Compound & Symmetry & Case & Method & Remark & Result \\
\hline
O6 Sb1 Sc1 Ti1 & P$\bar{3}$1c & titanium on the antimony site & DFT-HSE06 & further charges may be stable & (0/+) thermodynamic transition level above the valence band edge 0.25 eV; (0/+) thermodynamic transition level below the conduction band edge 4.18 eV; (-/0) thermodynamic transition level above the valence band edge 0.86 eV; (-/0) thermodynamic transition level below the conduction band edge 3.58 eV \\
Ag2 Ge1 S4 Sn1 & Pmn2$_{1}$ & - & DFT-r2SCAN & - & one-dimensional √⟨u²⟩ for Sn at 0 K 4.6 pm; one-dimensional √⟨u²⟩ for Sn at 300 K 13.3 pm \\
Cu3 Ta1 Zn2 & P4/mmm & - & DFT-r2SCAN & - & ε$_{1}$ at 633 nm -11; imaginary part of the dielectric constant at a wavelength of 633 nm 6.5 \\
calcium zinc oxysulfide (CaZnOS) & P6$_{3}$mc & - & DFT-r2SCAN & - & average LO phonon energy 51 meV \\
magnesium heptaboride (MgB$_{7}$) & Imma & neutral vacant magnesium site, Wyckoff position 4e at (0, 0.25, 0.63), Mg-rich limit & DFT-r2SCAN & - & formation energy 2.3 eV \\
rhombohedral BaTiO3 & R3m & La on Ti's site & DFT-HSE06 & further charges may be stable & FWHM at 300 K of the luminescence from electron capture by a centre of charge 0 0.70 eV \\
Nb2 S7 Te1 W2 & P1 & neutral vacant niobium site (4-fold site), 24-atom simulation cell, with respect to the elemental phases & r2SCAN+SOC & doubtful: it includes the strain energy of another functional's geometry & formation energy 4.5 eV \\
copper niobate (CuNb$_{2}$O$_{6}$) & Pbcn & - & DFT-r2SCAN & - & a-axis thermal pressure coefficient at 300 K 2.5 MPa/K; compressive thermal stress along b per unit temperature rise in a fixed cell at 300 K 2.2 MPa/K; ∂P$_{c}$/∂T at constant strain at 300 K 2.4 MPa/K \\
In1 S3 Sc1 & Cmc2$_{1}$ & - & r2SCAN+rVV10 and r2SCAN & - & maximum squared thickness-shear coupling factor 2.1 %; largest thin-film piezoelectric coefficient e$_{31}$,f 0.33 C/m²; highest piezoelectric harvester figure of merit 0.8 GPa \\
Cu1 Ni1 Pt1 S4 & Imma & - & DFT-r2SCAN & - & mean Cu Bader volume 13.9 Å^3; mean Ni Bader volume 9.6 Å^3; mean Pt Bader volume 15.4 Å^3; mean S Bader volume 19.5 Å^3 \\
Np1 O6 Sc2 & P4$_{2}$/mnm & - & DFT-r2SCAN & - & E$_{form}$ -3.5 eV atom⁻¹ \\
Cu1 F12 Rb6 & R$\bar{3}$ & - & r2SCAN shifted to the HSE06 gap & - & static index of refraction (electronic only) 1.47; ion-clamped dielectric constant 2.15; index of refraction at 589 nm 1.49 \\
Al1 Cd3 Pt4 & P4/mmm & - & DFT-r2SCAN & - & unscreened Drude plasma frequency ħω_p 6.30 eV; minimum Drude plasma frequency over polarization directions 6.13 eV; LSPR quality factor −ε′/ε″ (λ = 633 nm) 0.46; α$_{s}$ (opaque sample) 34 %; T$_{vis}$ of a 10 nm film 34 %; spectral extent of optical hyperbolicity 0.00 eV \\
Na2BaUF8 & P1 & - & r2SCAN+U & - & magnetic moment on the uranium atom 1.70 Bohr magnetons \\
Co1 Ni1 Pd1 & Imm2 & - & PBEsol+DMFT & - & max. long-lived d moment (PM state) 1.680 Bohr magnetons; largest unscreened (instantaneous) d-shell local moment 1.903 Bohr magnetons \\
nickel phosphorus trisulfide (NiPS$_{3}$) & C2/m & calculated at 600 K & r2SCAN+rVV10 & - & median speed of heat-carrying phonons along the highest-κ direction 3.3 km/s; κ-weighted median phonon lifetime for transport along the most conductive direction 7.0 ps \\
Al3 Fe1 O8 Zn2 & R$\bar{3}$m & - & r2SCAN+U & - & average electron effective mass 12.00 m_0 \\
WAsS & R-3m & - & r2SCAN+rVV10 & - & volume per atom 19 Å³/atom \\
Rh2PtCu & I-4m2 & - & DFT-r2SCAN & - & partial DOS of Rh 4d states at E$_{F}$ per eV and Rh atom 0.94; partial DOS of Pt 5d states at E$_{F}$ per eV and Pt atom 0.59; partial DOS of Cu 3d states at E$_{F}$ per eV and Cu atom 0.30 \\
Ga3 In1 P2 Sb2 & P$\bar{4}$m2 & -3% (001) biaxial strain & DFT-PBEsol & - & lowest zone-center optical phonon frequency (negative if imaginary) 43.11 cm⁻¹ \\
Ga2 S1 Se2 & I4$_{1}$md & - & r2SCAN+rVV10 & - & effective mass of conduction electrons within the a–b plane 0.42 m_0; m$_{e}$*[001] 0.45 m_0 \\
a-Sn$_{0.8}$Ga$_{0.2}$O$_{1.9}$ gate dielectric on GaN & - & - & r2SCAN with hybrid band edges & a learned potential made the glass & VBO (GaN − Sn$_{0.8}$Ga$_{0.2}$O$_{1.9}$) 1.03 eV \\
Ba1 Hg2 Sb2 Sr1 & P$\bar{3}$m1 & - & PET-MAD-S 1.6 (machine-learned potential) & - & elastic modulus C$_{11}$ 52.07 GPa; elastic modulus C$_{12}$ 59.93 GPa; elastic modulus C$_{13}$ 15.06 GPa; elastic modulus C$_{33}$ 44.61 GPa; elastic modulus C$_{44}$ 18.43 GPa \\
K6 O7 Si2 & P2$_{1}$/c & - & r2SCAN+rVV10, averaged at 300 K & - & avg. m$_{h}$* 10.86 m_0 \\
Cu1 O14 S2 Tb2 Te2 & P$\bar{1}$ & - & DFT-r2SCAN & without LO-TO splitting & maximum zone-center phonon frequency (no LO-TO splitting) 1189 cm⁻¹ \\
AgTeCl & C2/m & - & r2SCAN+rVV10 & - & size of the Cl NMR quadrupolar coupling C$_{Q}$ 14.9 MHz; highest NQR transition frequency for Cl 7.62 MHz \\
Ba4 Ga6 O12 S1 & I$\bar{4}$3m & - & DFT-r2SCAN & - & √⟨u²⟩ per Cartesian component for Ba at 298 K 0.108 Å; √⟨u²⟩ per Cartesian component for Ga at 298 K 0.084 Å; √⟨u²⟩ per Cartesian component for O at 298 K 0.125 Å; √⟨u²⟩ per Cartesian component for S at 298 K 0.128 Å \\
Cs1 F6 Ge2 Na1 & Pm & - & r2SCAN+D3(BJ)-ATM+SOC & doubtful & hole eff. mass (directional harmonic avg.) 1.869 m_0 \\
C$_{16}$H$_{12}$N$_{2}$O$_{2}$ & P$\bar{1}$ & - & r2SCAN+rVV10 & - & 24 component of the elastic stiffness tensor in Voigt notation -8.9 GPa; 25 component of the elastic stiffness tensor in Voigt notation 0.2 GPa; 26 component of the elastic stiffness tensor in Voigt notation 3.4 GPa; 34 component of the elastic stiffness tensor in Voigt notation -5.3 GPa; 35 component of the elastic stiffness tensor in Voigt notation 3.6 GPa; 36 component of the elastic stiffness tensor in Voigt notation -2.7 GPa \\
Ni2PdGa2 & P4/mbm & - & DFT-r2SCAN & - & imaginary dielectric function ε$_{2}$ (interband only) at 3 eV 10; imaginary dielectric function ε$_{2}$ (interband only) at 5 eV 9.1 \\
As1 C1 K2 O7 P1 & P2$_{1}$/m & - & r2SCAN shifted to the HSE06 gap & - & threshold energy for direct absorption of 1 per micrometer 5.81 eV; calculated absorption onset relative to the band gap 0.02 eV; threshold energy for direct absorption of 10 per micrometer 5.81 eV; optical absorption coefficient for vertical transitions at a wavelength of 589 nm 0.00 per μm; ideal solar cell efficiency for a 0.5 μm thick absorber with direct absorption only 0.0 % \\
AgCuAl2Se4 & I-4 & - & PET-MAD-S 1.6+D3(BJ) (machine-learned potential) & - & volume per atom 23 Å³/atom \\